Computed values

Ba2MnIrO6 (space group Fm-3m)
functional: r2SCAN+U
formation energy: -2.21 eV atom⁻¹

CaCd(O₂)₂ (space group #14)
functional: r²SCAN
formation energy: -1.39 eV atom⁻¹

In₂B₃P₄Sb (space group #8)
functional: r²SCAN
formation energy: -0.02 eV atom⁻¹

TiV2O4 (space group Fd-3m)
functional: r2SCAN+U+rVV10
formation energy: -2.69 eV atom⁻¹

AsOF (space group Cc)
functional: r2SCAN+rVV10
formation energy: -1.75 eV atom⁻¹

YAu₃S₃ (space group #70)
functional: r2SCAN+rVV10
formation energy: -0.84 eV atom⁻¹

AuCuIn (space group #107)
functional: PET-OMat-S (machine-learned potential)
formation energy: -0.07 eV atom⁻¹

Sr₃GeO (space group #62)
functional: HSE
remark: doubtful: it includes the strain energy of another functional's geometry
formation energy: -1.46 eV atom⁻¹